First-principles data

With DFT-PBEsol, we obtain for 2H-silver a volume of the conventional unit cell of 33.41 Å³ and a number of atoms in the cell of 2. With DFT-PBEsol, we obtain for Cr₃GaP (space group Pm3̄m, No. 221) a cell volume V of 75.43 Å³ and a number of formula units Z of 1. With PBE+U, we obtain for Cr₃Ag₂Se₆O₁₈ (space group P1̄, No. 2) a conventional cell volume of 449.8 Å³ and a number of atoms in the cell of 29. With r2SCAN+rVV10, we obtain for antimony trifluoride (space group Ama2, No. 40) a unit-cell volume of 248.3 Å³ and a number of formula units Z of 4.